Calculated properties

| compound | symmetry | method | result |
|---|---|---|---|
| Zr₇Sc | Immm, No. 71 | DFT (r2SCAN) | cell volume 376.0 Å³; number of formula units Z 2 |
| AgCu | R-3m | DFT (PBEsol) | cell volume (hexagonal axes, 6 atoms) 85.11 Å³ |